Compound & Symmetry & Theory & Result \\
\hline
AlB2N3 & P-4m2 & r2SCAN+D3(BJ) & cell volume 86.49 Å³; number of atoms in the cell 12 \\
Zr4Ta2Mn7 & R-3m & DFT (r2SCAN) & volume of the unit cell (hexagonal axes) 656.4 Å³; number of atoms in the cell 39 \\
MnFe4CoSi2 & R3m & DFT (r2SCAN) & volume of the unit cell (hexagonal axes, 24 atoms) 265.9 Å³ \\
Fe6Pd & C2/m & DFT (r2SCAN) & cell volume 346.1 Å³; number of formula units Z 4; volume per atom 12.36 Å³ \\
Cs2Hg6S7 & P42nm & r2SCAN-L & volume of the unit cell 851.7 Å³; number of formula units Z 2 \\
CdZnO2 & P63/mmc & MACE-MPA-0 (machine-learned potential) & unit cell volume 127.8 Å³; number of formula units Z 2; volume per atom 15.98 Å³ \\
Au3Sb2Te2 & P-1 & r2SCAN+rVV10 & cell volume (Z = 1) 187.0 Å³; volume per atom 26.71 Å³ \\
BaV4O9 & P4/n & r2SCAN+U & unit-cell volume 412.2 Å³; number of atoms in the cell 28 \\
Zn4SiGeO8 & I-4 & SevenNet-0 (machine-learned potential) & unit cell volume (28 atoms) 342.4 Å³; volume per atom 12.23 Å³ \\
LaAg2Si2 & I4/mmm & DFT-PBEsol & cell volume V (10 atoms) 190.8 Å³ \\
alpha-Ti & P63/mmc & SevenNet-l3i5 (machine-learned potential) & unit cell volume 34.73 Å³; number of atoms in the cell 2; volume per atom 17.37 Å³ \\
CaIn2ZrO6 & R3 & DFT (r2SCAN) & cell volume V (hexagonal axes, 30 atoms) 395.1 Å³ \\